Simulation summary

At the B3LYP level, Ti2GeO6 (space group P-31m) shows a unit cell volume of 89.28 Å³, a number of atoms in the cell of 9 and a volume per atom of 9.920 Å³.
At the DFT-r2SCAN level, sodium hexafluorobismuthate (space group R$\bar{3}$, No. 148) shows a unit cell volume (hexagonal axes) of 375.8 Å³, a number of atoms in the cell of 24 and a volume per atom of 15.66 Å³.
According to DFT-r2SCAN, Cd$_2$HgZnS$_3$Se (space group Pm, No. 6) has a unit cell volume of 198.1 Å³ and a number of formula units Z of 1.
According to DFT-r2SCAN, Sc$_8$Sn$_2$Se$_3$S$_3$ (space group C2/m, No. 12) has a unit cell volume of 661.2 Å³, a number of atoms in the cell of 32 and a volume per atom of 20.66 Å³.
At the DFT-r2SCAN level, BaMgZn2 (space group Fm-3m) shows a unit cell volume of 411.1 Å³ and a number of formula units Z of 4.
According to DFT-r2SCAN, Zr$_5$S$_4$ (space group I4/m, No. 87) has a unit cell volume of 370.2 Å³ and a number of formula units Z of 2.
According to DFT-r2SCAN, ordered Co$_2$Si$_{0.5}$Ge$_{0.5}$ (space group P4/mmm, No. 123) (remark: doubtful) has a unit cell volume (6 atoms) of 75.28 Å³.
At the r2SCAN+rVV10 level, Rb$_{16}$PdGe$_7$Cl$_{46}$ (space group I4/mmm, No. 139) shows a unit cell volume (Z = 2) of 3766 Å³ and a volume per atom of 26.90 Å³.
At the r2SCAN+rVV10 level, germanium(II) fluoride (space group P2$_1$2$_1$2$_1$, No. 19) shows a unit cell volume (Z = 4) of 182.2 Å³ and a volume per atom of 15.18 Å³.
According to r2SCAN+rVV10, Hg$_8$Pb (space group I4/mmm, No. 139) has a unit cell volume (Z = 2) of 445.7 Å³.
At the DFT-r2SCAN level, ZrFeCo$_4$Al$_2$ (space group P4/mmm, No. 123) shows a unit cell volume of 100.6 Å³ and a number of atoms in the cell of 8.
According to DFT-r2SCAN, Ta$_9$Au$_8$C$_6$ (space group P$\bar{3}$, No. 147) has a unit cell volume (Z = 1) of 334.2 Å³.
At the DFT-HSE06 level, TiGeO$_4$ (space group I4$_1$md, No. 109) shows a unit cell volume (24 atoms) of 235.2 Å³ and a volume per atom of 9.800 Å³.
At the DFT-r2SCAN level, ZrTa$_5$C$_2$ (space group C2/m, No. 12) shows a unit cell volume of 2485 Å³ and a number of atoms in the cell of 160.
At the DFT-PBEsol level, Os2O5 (space group C2/m) shows a unit cell volume of 180.2 Å³ and a number of atoms in the cell of 14.
At the HISS level, perovskite YGaO$_3$ (space group Pnma, No. 62) shows a unit cell volume of 215.9 Å³, a number of formula units Z of 4 and a volume per atom of 10.80 Å³.